We ran r2SCAN on Cr2Pd6Cu (Fmmm) and found that its EFG V_zz (Cr) is 1.54 ×10²¹ V/m², its EFG asymmetry parameter η at the Cr site is 0.29, its Cr quadrupolar coupling constant C_Q (absolute value) is 5.59 MHz, its frequency of the uppermost Cr NQR line is 2.84 MHz, its EFG V_zz (Cu) is -1.44 ×10²¹ V/m² and its EFG asymmetry parameter η at the Cu site is 0.71. We ran r²SCAN+rVV10 on CsRb3O2 (Pn-3m) and found that its EFG V_zz (Cs) is 0.00 ×10²¹ V/m², its EFG V_zz (Rb) is -0.56 ×10²¹ V/m², its EFG asymmetry parameter η at the Rb site is 0.00, its Rb quadrupolar coupling constant C_Q (absolute value) is 1.79 MHz, its frequency of the uppermost Rb NQR line is 0.897 MHz and its EFG V_zz (O) is -1.36 ×10²¹ V/m². We ran r2SCAN on Sc9InAl2 (P4/mmm) and found that its EFG V_zz (In) is 1.25 ×10²¹ V/m², its EFG asymmetry parameter η at the In site is 0.00, its In quadrupolar coupling constant C_Q (absolute value) is 23.3 MHz, its frequency of the uppermost In NQR line is 3.88 MHz, its EFG V_zz (Al) is -0.13 ×10²¹ V/m² and its EFG asymmetry parameter η at the Al site is 0.00. When Pd8SbAs2 (C2/m) is calculated with r2SCAN, the EFG V_zz (Sb) is -10.2 ×10²¹ V/m², the EFG asymmetry parameter η at the Sb site is 0.74, the Sb quadrupolar coupling constant C_Q (absolute value) is 134 MHz, the frequency of the uppermost Sb NQR line is 37.0 MHz, the EFG V_zz (As) is -4.26 ×10²¹ V/m² and the EFG asymmetry parameter η at the As site is 0.47.